hybrid DFT (HSE06) predicts that Cd6TiO8 in Fm-3m has a unit cell volume of 812.2 Å³ and a number of formula units Z of 4.

DFT-PBEsol predicts that BGe2P in I-42d has a volume of the unit cell (Z = 4) of 266.3 Å³.

PET-MAD-S 1.6 (machine-learned potential) gives ilmenite-type zinc metagermanate a unit cell volume (hexagonal axes, Z = 6) of 295.8 Å³.

DFT-PBEsol gives Cr3Cu in Cmmm a cell volume of 89.81 Å³ and a number of formula units Z of 2.